DFT results

formula  space group  case  method  remark  result
W8Cr  I4/mmm  -  r²SCAN  -  real part of the dielectric function at 633 nm 1.6; imaginary part of the relative permittivity at 633 nm 28
Mg3Au4Ga  P4/mmm  -  r²SCAN  -  gallium electric field gradient (Vzz) 1.61 ×10²¹ V/m²; Ga quadrupolar asymmetry parameter ηQ 0.00; magnitude of the Ga quadrupole coupling constant 6.67 MHz; maximum gallium nuclear quadrupole resonance (NQR) frequency 3.34 MHz
potassium 5-azidotetrazolate  P2_1/c  -  r²SCAN  -  ion-clamped dielectric constant 2.46; ionic dielectric constant 1.86; index of refraction 1.57; optical anisotropy Δn 0.390; below-bandgap Fresnel reflectance 0.049; high-frequency polarizability α∞ 10.4 Å³ per formula unit
4H-SiC  P63mc  As on Si's site next to interstitial C  r²SCAN  -  (3+/2+) triple donor level above the valence band -0.11 eV; (2+/+) double donor level above the valence band 0.51 eV; (+/0) donor level above the valence band 1.46 eV; (0/-) acceptor level above the valence band 1.80 eV
SrCaRhGa  R3m  -  r2SCAN+rVV10  -  n(Rh 4d) per atom summed over filled states 8.7; band center ε_4d − EF of occupied Rh states -2.35 eV; n(Ga 4s) per atom summed over filled states 1.5; band center ε_4s − EF of occupied Ga states -6.67 eV; n(Ga 4p) per atom summed over filled states 2.5; band center ε_4p − EF of occupied Ga states -2.60 eV
Sr4Au4As3P  Imm2  -1.5% biaxial (001) strain at constant perpendicular cell length  MACE-MPA-0 (machine-learned potential)  -  min. optical phonon freq. at Γ (imag. as negative) 18.59 cm-1
NiIrF6  R-3  -  r2SCAN+U  -  elastic constant C15 1.4 GPa
Ba2MgBi2  Cmc21  electrons  r2SCAN with spin–orbit coupling  The undoped crystal's own electrons and holes change the coefficient by 10 μV/K or more up to 10¹⁸ per cm³ at 600 K and up to 10¹⁹ at 900 K, and the second set's often at heavier doping and lower temperature too. Those values hang on the gap, and on giving electrons and holes the same relaxation time. r2SCAN usually makes a gap too narrow. HSE06 gives these bands a gap of 0.47 eV  peak τ-scaled power factor σS²/τ at room temperature 4.5 ×10¹⁰ W/(m K² s); peak τ-scaled power factor σS²/τ at 600 K 11 ×10¹⁰ W/(m K² s); peak τ-scaled power factor σS²/τ at 900 K 18 ×10¹⁰ W/(m K² s)
Ca2AsI(10-14)/magnesium fluoride (100) heterojunction  -  -  r2SCAN+rVV10 with HSE06 band edges  -  Ev(Ca2AsI) - Ev(MgF2) 6.29 eV; Ec(Ca2AsI) - Ec(MgF2) -1.24 eV
NdNb2Al4  I4/mmm  -  PBEsol+DMFT  -  largest paramagnetic-state d-shell local moment at long times 0.107 μB; largest instantaneous d-electron local moment 1.756 μB; effective mass enhancement 1.056
anti-post-perovskite V3PN  -  -  r²SCAN  -  vib. free energy (50 K) 60 meV/atom; vib. free energy (100 K) 59 meV/atom; vib. free energy (200 K) 50 meV/atom; vib. free energy (298 K) 33 meV/atom; vib. free energy (600 K) -55 meV/atom; vib. free energy (1000 K) -229 meV/atom
Ba5Al2As6  Pbam  -  HSE  -  theoretical smallest direct gap 0.66 eV; theoretical Eg (with SOC) 0.64 eV